Calculated properties

compound; space group; method; remark; magnetic moment per formula unit [μB]
CaCoN; P42/mmc; DFT (r2SCAN); -; 0.00
tetragonal BaCuCoAs2; I-4m2, #119; DFT (PBE); another spin order may be lower; 0.81
triclinic SrZn15V16O48; P1, #1; r²SCAN+U; the magnetic order is undecided; 16.0
orthorhombic HfVO4; Pmn21, #31; DFT (PBE); another spin order may be lower; 1.00
trigonal Sr2Mn3FeAs4; P3m1, #156; DFT (PBE); -; 0.95
rhombohedral Cs3W2I9; R3m, #160; r²SCAN+rVV10; -; 4.00
monoclinic RhGeS; P21/c, #14; DFT (r2SCAN); -; 0.00
hexagonal Gd2MnAl3; P63/mmc, #194; DFT (r2SCAN); -; 11.95
NbFe4Pd; F-43m; DFT (r2SCAN); -; 9.1
triclinic Fe4GaZn; P-1, #2; HSEsol; another spin order may be lower; 10.37
UPt2; Cmcm; DFT (r2SCAN); -; 0.00
orthorhombic Pt6S5Br2; Amm2, #38; HSE06+D3; -; 0.00
triclinic Hf3GeO8; P1, #1; DFT (r2SCAN); -; 0.00
tetragonal Pu2Pt2In; P4/mbm, #127; DFT (r2SCAN); -; 0.00
orthorhombic Hg4Zn3BeSe8; P2221, #17; r²SCAN+rVV10; -; 0.00
1T-PtS2; P-3m1; optB86b-vdW; -; 0.00